orthorhombic Zr2Co2Al in Cmmm was studied in r²SCAN, where its Neel temperature equals 396 K, its mean field temperature equals 502 K, its magnon bandwidth equals 659 meV and its fastest magnon speed equals 190 km/s.
Electrons in Ba2MgF6 in I4/mmm was studied in r2SCAN+SOC, where its highest power factor over relaxation time (with a coefficient of at least 100 microvolt per K, 600 K) equals 10 ×10¹⁰ W/(m K² s) and its highest power factor over relaxation time (with a coefficient of at least 100 microvolt per K, 900 K) equals 21 ×10¹⁰ W/(m K² s).
monoclinic Pd2Cu2AgAu2 in C2/m was studied in r²SCAN, where its energy of formation equals -0.10 eV per atom.
Na3MnCr3S8 in R-3m was studied in r2SCAN shifted to the HSE06 gap, where its calculated onset above band gap equals 0.62 eV, its onset of direct absorption at 10 per μm equals 2.15 eV, its direct absorption at 589 nm equals 8.7 per μm and its efficiency of an ideal solar cell 0.5 μm thick by direct absorption equals 15.1 %.
Ba2MnScSe5 in Cmc21 was studied in r2SCAN+rVV10, where its shear modulus equals 18.8 GPa, its Young's modulus equals 49.2 GPa, its Poisson ratio equals 0.31, its density equals 5.11 g/cm³, its hydrostatic bulk modulus equals 41.4 GPa and its universal anisotropy index equals 1.1.
orthorhombic YAu2In3 in Pmc21 was studied in r²SCAN, where its states at Fermi level with spin-orbit coupling equals 0.37 per eV per atom.
rhombohedral Ba3SrBiO6 in R-3 was studied in r²SCAN, where its rms displacement at 298 K (Ba, c) equals 0.096 Å, its rms displacement at 298 K (Ba, perpendicular to c) equals 0.094 Å, its rms displacement at 298 K (Sr, c) equals 0.077 Å, its rms displacement at 298 K (Sr, perpendicular to c) equals 0.097 Å, its rms displacement at 298 K (Bi, c) equals 0.073 Å and its rms displacement at 298 K (Bi, perpendicular to c) equals 0.079 Å.
Within r2SCAN+rVV10, K2As2P in Fmmm is found to have an electron mass (along c) of 0.36 m_e, an electron mass (along a) of 1.2 m_e and an electron mass (along b) of 1.8 m_e.
Within r2SCAN+rVV10, a face-centered cubic Pt(111)/tetragonal ZnF2(101) stack is found to have a shortest distance across of 2.25 Å and an interface dipole of -0.343 eV.
orthorhombic EuYCuSeS2 in Cmcm was studied in r²SCAN, where its volume equals 22.6 Å³ per atom.
rhombohedral Ge9C in R3m (in the unit cell of Si9C) was studied in r²SCAN (remark: without LO-TO splitting), where its top optical phonon equals 700 cm⁻¹.
A Sc self-interstitial (Sc_{i}) in trigonal Sc4In2O9 in P-3c1 was studied in r2SCAN with HSE06 band edges (remark: further charges may be stable), where its transition level above valence band (+3/+2) equals 3.79 eV, its transition level below conduction band (+3/+2) equals 1.64 eV, its transition level above valence band (+2/+1) equals 4.60 eV and its transition level below conduction band (+2/+1) equals 0.83 eV.
Within r2SCAN+rVV10 shifted to the HSE06 gap, trigonal LiGaThCl6 in P-31c is found to have an onset of direct absorption at 1 per μm of 4.84 eV, a calculated onset above band gap of 0.36 eV, an onset of direct absorption at 10 per μm of 5.07 eV, a direct absorption at 589 nm of 0.00 per μm and an efficiency of an ideal solar cell 0.5 μm thick by direct absorption of 0.0 %.
Within r²SCAN, Zr4AlGeC2 in P-6m2 is found to have a states at the Fermi level per eV per atom of its element (Zr 4d) of 0.54, a states at the Fermi level per eV per atom of its element (Al 3p) of 0.18, a states at the Fermi level per eV per atom of its element (Ge 4s) of 0.016, a states at the Fermi level per eV per atom of its element (Ge 4p) of 0.26 and a states at the Fermi level per eV per atom of its element (C 2p) of 0.044.
tetragonal Ca4BiSbO in I4mm was studied in r2SCAN+rVV10, where its highest phonon frequency equals 419 cm-1, its highest longitudinal phonon frequency at gamma equals 385 cm-1, its mean phonon frequency equals 170 cm-1, its Debye temperature of the mean phonon frequency equals 325 K, its widest phonon gap equals 0 cm-1 and its zero point energy equals 31.5 meV/atom.
Within r²SCAN, the (001) surface of Ca2AlO4 in I4/mmm is found to have a surface energy of 0.84 J/m².